Within DFT (r2SCAN), ZrAl2SrO6 (R32, #155) is found to have a unit-cell volume (hexagonal axes) of 306.6 Å³, a number of atoms in the cell of 30 and a volume per atom of 10.22 Å³.

Zn2BeSeTe2 (Imm2, #44) was studied in r2SCAN+D3(BJ)+SOC, where its conventional cell volume (Z = 2) equals 288.4 Å³ and its volume per atom equals 24.03 Å³.

TiZrSr2O6 (Amm2, #38) was studied in rigid-ion Morse (force field) (remark: doubtful), where its cell volume equals 266.3 Å³ and its number of atoms in the cell equals 20.

Within DFT (LDA), AlScCl6 (R3, #146) is found to have a unit cell volume (hexagonal axes, Z = 3) of 525.9 Å³.

Rb4HClBr2 (P2/m) was studied in DFT (LDA), where its unit cell volume (Z = 1) equals 261.9 Å³.

CrPtCo3CuS8 (Cm, #8) was studied in DFT (r2SCAN), where its unit-cell volume (28 atoms) equals 455.0 Å³ and its volume per atom equals 16.25 Å³.

Within MACE-MPA-0 (machine-learned potential), InSr2NaBr6 (R3, #146) is found to have a volume of the unit cell (hexagonal axes) of 1139 Å³, a number of formula units Z of 3 and a volume per atom of 37.97 Å³.

Within r2SCAN+U, CaMnO3 (Pnma) is found to have a unit cell volume of 206.0 Å³, a number of formula units Z of 4 and a volume per atom of 10.30 Å³.